{"formula": "SrLiP", "sg": "P63/mmc", "xc": "GGA-PBEsol", "unit cell volume (Z = 2) [Å³]": 129.4}
{"formula": "Sb2OS2", "sg": "C2/m", "xc": "SevenNet-0 (machine-learned potential)", "unit cell volume [Å³]": 478.3, "number of formula units Z": 4, "volume per atom [Å³]": 23.92}